crystal, symmetry, system, theory, result, experiment
Nb-Fe compound Nb5Fe, P4/mmm, +0.8% biaxial strain in the (001) plane, MACE-MPA-0 (machine-learned potential), lowest optical-branch frequency at the BZ center (negative for an imaginary mode) 63.32 1/cm, -
Ag3VTe4 (silver vanadium telluride), P-43m, -1% biaxial strain in the (110) plane, HISS, lowest optical-branch frequency at the BZ center (negative for an imaginary mode) 33.47 1/cm, -
InGa5Sb6, P3m1, -, GGA-PBEsol, lowest optical-branch frequency at the BZ center (negative for an imaginary mode) 26.01 1/cm, -
Pt-Au-Ag compound PtAuAg2, P4mm, -, GGA-PBEsol, lowest optical-branch frequency at the BZ center (negative for an imaginary mode) 72.48 1/cm; e-ph resistivity at room temperature (I ∥ ab) 3.462 micro-ohm cm; c-axis ρ_e-ph at room temperature 3.916 micro-ohm cm; electron-phonon coupling constant λ 0.163; electron mean free path at room temperature 27.82 nm, -
chalcopyrite CuInS2, -, -1.5% biaxial strain in the (001) plane, r2SCAN meta-GGA, lowest optical-branch frequency at the BZ center (negative for an imaginary mode) 71.67 1/cm; directionally averaged lattice thermal conductivity κ_L at room temperature 9.633 W/m·K; in-plane (⊥ c) lattice thermal conductivity at room temperature 9.309 W/m·K; c-axis lattice thermal conductivity at room temperature 10.28 W/m·K; orientation-averaged phonon thermal conductivity at room temperature for isotopically pure material 9.674 W/m·K, "unstrained CuInS2 (chalcopyrite, I-42d): thermal conductivity 0.037 W/(cm K)"
Nb-Ir compound NbIr3, P63/mmc, -, HSE06 hybrid DFT, lowest optical-branch frequency at the BZ center (negative for an imaginary mode) 118.5 1/cm, -
NaAlS2, I-42d, -, DFT-LDA, lowest optical-branch frequency at the BZ center (negative for an imaginary mode) 95.11 1/cm, -
LiHg2InS4 (lithium mercury indium sulfide), Pmn21, -, GGA-PBEsol, lowest optical-branch frequency at the BZ center (negative for an imaginary mode) 24.19 1/cm, -
Mo-Pt compound MoPt4, I4/m, -, PET-OMat-S (machine-learned potential), lowest optical-branch frequency at the BZ center (negative for an imaginary mode) 107.8 1/cm, -
Ta-Mo-Co compound TaMoCo6, I4mm, -, SevenNet-0 (machine-learned potential), lowest optical-branch frequency at the BZ center (negative for an imaginary mode) 93.36 1/cm, -
Cs2Sr2PBi, P4mm, +1.5% biaxial strain in the (100) plane, GGA-PBEsol, lowest optical-branch frequency at the BZ center (negative for an imaginary mode) 21.39 1/cm, -
ZnPtAs (zinc platinum arsenide), F-43m, on the lattice of MgPtAs, HSE06 hybrid DFT, lowest optical-branch frequency at the BZ center (negative for an imaginary mode) 116.3 1/cm, -
Ba3NbSn2O9, P-3m1, -, HSE06 hybrid DFT, lowest optical-branch frequency at the BZ center (negative for an imaginary mode) -76.90 1/cm, -
Al4Te2SeS, R3m, -, PET-MAD-S 1.6+D3(BJ) (machine-learned potential), lowest optical-branch frequency at the BZ center (negative for an imaginary mode) 21.68 1/cm, -
MgCd4Se2Te3, R3m, at 4 GPa, HSE06 hybrid DFT, lowest optical-branch frequency at the BZ center (negative for an imaginary mode) 18.86 1/cm, -
gamma-Mg2SiO4, -, -, r2SCAN+D4, lowest optical-branch frequency at the BZ center (negative for an imaginary mode) 212.1 1/cm; average ε_∞ 2.898; orientationally averaged refractive index in the long-wavelength limit 1.702; birefringence n_∥ − n_⊥ relative to the optic axis 0.000, "Mg2SiO4 (forsterite, Pnma): refractive index 1.66 (at 589 nm), size of the birefringence 0.035 (at 589 nm, gamma minus alpha)"